First-principles data

monoclinic Ta2PdS6 in C2/m by r2SCAN+rVV10 -> elastic constant C46 -3.6 GPa
KAu(SO4)2 in C2/c by r2SCAN meta-GGA -> elastic constant C46 -4.4 GPa
tetragonal Pt7Ga2Sn in I4/mmm by r2SCAN meta-GGA -> elastic constant C11 267 GPa, elastic constant C12 171 GPa, elastic constant C13 170 GPa, elastic constant C33 259 GPa, elastic constant C44 60.7 GPa, elastic constant C66 83.6 GPa
rhombohedral BaYSe2 in R-3m by r2SCAN+rVV10 -> elastic constant C11 102 GPa, elastic constant C12 28.6 GPa, elastic constant C13 47.5 GPa, elastic constant C33 98.8 GPa, elastic constant C44 53.4 GPa, elastic constant C14 21.0 GPa